First-principles data

Ba$_2$Ru$_3$B$_5$ (C2, no. 5) / DFT-r2SCAN / ε$_2$ at 0.5 eV excluding the intraband (Drude) term 23 / ε$_2$ at 0.75 eV excluding the intraband (Drude) term 26 / ε$_2$ at 1 eV excluding the intraband (Drude) term 20 / ε$_2$ at 1.25 eV excluding the intraband (Drude) term 16 / ε$_2$ at 1.5 eV excluding the intraband (Drude) term 15 / ε$_2$ at 2 eV excluding the intraband (Drude) term 14
SrCaZnSbAs (Cmc21) / r²SCAN+rVV10 shifted to the HSE06 gap / theoretical excess of the optical onset over the energy gap 0.27 eV / threshold energy for direct absorption of 10 per micrometer 2.30 eV / direct optical absorption coefficient α at λ = 589 nm 7.4 per μm / ideal solar cell efficiency for a 0.5 μm thick absorber with direct absorption only 24.1 %
Cu2Au6Al (P42/mnm) / DFT-r2SCAN / theoretical band gap with SOC 0.00 eV
Rb$_2$LaAgI$_6$ (P$\bar{3}$m1, no. 164) / r²SCAN+D4 / min. optical phonon freq. at Γ (imag. as negative) -26.60 cm^-1 / mean electronic dielectric constant ε$_∞$ 3.660 / static refractive index n(0) averaged over directions 1.913 / refractive index difference n$_e$ − n$_o$ 0.035
Sr$_2$CuIn (Amm2, no. 38) / DFT-r2SCAN / Fermi-level density of states 0.78 per eV per atom
Ta$_4$MoSe$_{10}$ (Cm, no. 8) / r²SCAN+D3(BJ) / formation energy -0.90 eV atom⁻¹
Mg$_5$InGa$_6$ (Immm, no. 71) / DFT-r2SCAN / L* 93 / a* (CIELAB colour) 0.00 / b* coordinate in CIELAB colour space 0.00 / chroma in the CIE L*a*b* colour space 0.00
LuFeTeO6 (P-31c) / r²SCAN+U / m$_n$* parallel to the (001) plane 15 m₀
Ba$_5$SrTe$_6$ (C2/m, no. 12) / r²SCAN+rVV10 shifted to the HSE06 gap / n$_∞$ 2.33 / ε$_{inf}$ 5.42 / index of refraction at 589 nm 2.53 / Δn(λ → ∞) 0.001 / birefringence at 589 nm 0.001 / threshold energy for direct absorption of 1 per micrometer 2.73 eV
RbCd(CO3)F (P-6c2) / DFT-r2SCAN / V$_{zz}$ at the F nucleus 8.14 ×10²¹ V/m² / EFG asymmetry (F) 0.00
Ba$_2$In$_5$P$_5$ (Pnma, no. 62), (001) slab, top layer P, then In / r²SCAN+rVV10 / P surface-atom displacement along the outward normal, referenced to the slab center 0.12 angstrom
Fe$_5$Ga$_2$B$_2$ (Cmce, no. 64) / DFT-r2SCAN / maximum integrated spin magnetization within an atomic sphere 2.54 μB / min E(other magnetic orders) − min E(altermagnetic orders) -85 meV per magnetic atom